Computed values

monoclinic Ba3CuTa2O9 in C2/m was studied in r2SCAN+U, where its formation energy equals -3.06 eV/atom.

FeRh4Zn2Sn in P4/mmm was studied in r²SCAN, where its formation energy equals -0.47 eV/atom.

orthorhombic magnesium chromate(VI) in Cmcm was studied in HSE, where its formation energy equals -1.95 eV/atom. As measured, MgCrO4 (phase not stated) has a formation enthalpy of -321.1 kcal/mol (298 K).

Within PBEsol+D3(BJ), rhombohedral NaBrF6 in R-3m is found to have a formation energy of -1.45 eV/atom.

Within r2SCAN+D3(BJ), monoclinic AgBTe2 in C2/m is found to have a formation energy of 0.09 eV/atom.

tetragonal calcium dioxide in I4/mmm was studied in RPA@r2SCAN, where its formation energy equals -2.12 eV/atom. Experimentally, it has a formation enthalpy of -652.7 kJ/mol (298 K).

triclinic WTe4O5F20 in P-1 was studied in r2SCAN+rVV10, where its formation energy equals -2.11 eV/atom.

Within GGA-PBEsol, W4TiC5 in P-6m2 is found to have a formation energy of -0.24 eV/atom.

cubic NbMoRuNi in F-43m was studied in RPA@PBEsol (remark: doubtful: it includes the strain energy of another functional's geometry), where its formation energy equals 0.07 eV/atom.

hexagonal LaPoF in P6_3/mmc was studied in r²SCAN, where its formation energy equals -2.86 eV/atom.

tetragonal Ti2CuZn in P4/mmm was studied in r²SCAN, where its formation energy equals -0.15 eV/atom.

tetragonal Y2Mn3FeGe4 in P-4m2 was studied in r²SCAN, where its formation energy equals -0.56 eV/atom.